First-principles data

| Compound | Functional | Remark | Binding energy per unit area [meV/Å²] | van der Waals gap [Å] | Interface dipole [eV] |
|---|---|---|---|---|---|
| 1L-MoSSe/1L-antimonene | r2SCAN+rVV10 | - | 13.85 | 3.699 | 0.002 |
| 1L-HgI2/1L-antimonene | r2SCAN+rVV10 | - | 9.56 | 3.72 | 0.0987 |
| 1L-Sb2Te2Se/1L-HfS2 | r2SCAN+rVV10 | - | 14.36 | 3.485 | -0.175 |
| 1L-HfNCl/1L-GeSe | r2SCAN+rVV10 | - | 14.6 | 3.37 | -0.110 |
| 1L-SnSe/1L-BiBrTe | r2SCAN+rVV10 | unreliable, as it has next to no gap | 17.05 | 3.435 | 0.016 |
| 1L-MoTeSe/1L-ZrSSe | r2SCAN+rVV10 | - | 15.57 | 3.477 | -0.077 |